Ba3CdO9Sb2 (P-3m1) | r2SCAN | E above hull: 7 meV per atom | cohesion energy: 4.80 eV atom⁻¹ | theoretical density: 6.98 g/cm³ | ΔHf (incl. SOC): -2.275 eV atom⁻¹
francium thallium lanthanum chloride Fr2TlLaCl6 (Fm-3m) | r2SCAN+rVV10 | E above hull: 58 meV per atom | theoretical density: 4.33 g/cm³ | ΔHf (incl. SOC): -2.248 eV atom⁻¹
rubidium silver vanadium sulfide RbAg2VS4 (Ama2) | r2SCAN+rVV10 | E above hull: 13 meV per atom | cohesion energy: 3.84 eV atom⁻¹ | theoretical density: 3.93 g/cm³
AgHI (C2/m) | r2SCAN+rVV10 | E above hull: 17 meV per atom | cohesion energy: 2.48 eV atom⁻¹ | theoretical density: 5.00 g/cm³ | ΔHf (incl. SOC): -0.155 eV atom⁻¹
Zr2N2S (P63/mmc) | r2SCAN | E above hull: 0.0 meV per atom | cohesion energy: 6.77 eV atom⁻¹ | theoretical density: 5.52 g/cm³
C7H17NO2Si (P21) | r2SCAN+rVV10 | E above hull: 185 meV per atom | cohesion energy: 4.25 eV atom⁻¹ | theoretical density: 1.23 g/cm³
silver chromium vanadium sulfide Ag2CrV2S6 (C2/m) | r2SCAN | E above hull: 34 meV per atom | cohesion energy: 4.13 eV atom⁻¹ | theoretical density: 4.26 g/cm³
KCoIrCl6 (C2) | r2SCAN+U+rVV10 | E above hull: 25 meV per atom | theoretical density: 3.64 g/cm³ | ΔHf (incl. SOC): -1.150 eV atom⁻¹
chromium tin selenide CrSnSe3 (R-3) | r2SCAN+rVV10 | E above hull: 108 meV per atom | cohesion energy: 3.60 eV atom⁻¹ | theoretical density: 5.67 g/cm³ | ΔHf (incl. SOC): -0.536 eV atom⁻¹
copper magnesium oxide Cu2MgO4 (I41/a) | r2SCAN | E above hull: 12 meV per atom | cohesion energy: 4.27 eV atom⁻¹ | theoretical density: 5.33 g/cm³
rubidium barium yttrium chloride RbBaYCl6 (P-31c) | r2SCAN+rVV10 | E above hull: 82 meV per atom | cohesion energy: 4.38 eV atom⁻¹ | theoretical density: 2.79 g/cm³
ClLa3O3 (R-3) | r2SCAN | E above hull: 37 meV per atom | cohesion energy: 6.31 eV atom⁻¹ | theoretical density: 5.46 g/cm³
barium aluminum sulfide Ba2AlS4 (P-1) | r2SCAN+rVV10 | E above hull: 0.0 meV per atom | cohesion energy: 4.90 eV atom⁻¹ | theoretical density: 3.78 g/cm³
C12H9ClN4Pt (C2/c) | r2SCAN+rVV10 | E above hull: 281 meV per atom | cohesion energy: 5.16 eV atom⁻¹ | theoretical density: 2.56 g/cm³ | ΔHf (incl. SOC): 0.028 eV atom⁻¹
lanthanum actinium chromium nitride LaAcCrN4 (P21/m) | r2SCAN | E above hull: 51 meV per atom | cohesion energy: 5.59 eV atom⁻¹ | theoretical density: 7.02 g/cm³ | ΔHf (incl. SOC): -1.286 eV atom⁻¹
C3H8NO5P (P21/c) | r2SCAN+rVV10 | E above hull: 156 meV per atom | cohesion energy: 4.46 eV atom⁻¹ | theoretical density: 1.79 g/cm³